Within r2SCAN, V2OF5 (space group C2, no. 5) (-2.4% equibiaxial strain in (001)) (remark: doubtful: the run may have ended in a false, metastable or unconverged electronic or spin state) is found to have a mean density of states in a window of roughly ±0.2 eV centred on E_F of 0.427 states/eV per atom and an elastic strain energy of 2.830 meV/atom.
PbOs2O2Cl6 (space group Immm, no. 71) was studied in HSE06, where its calculated minimum direct energy gap equals 1.96 eV.
ScGaO3 (space group P-3c1, no. 165) was studied in PBE0, where its E_f equals -2.86 eV atom⁻¹.
LiAgS (space group Cmme) was studied in r2SCAN, where its E_hull equals 0.0 meV/atom, its E_coh per atom equals 3.29 eV atom⁻¹ and its crystal density equals 4.27 g cm⁻³.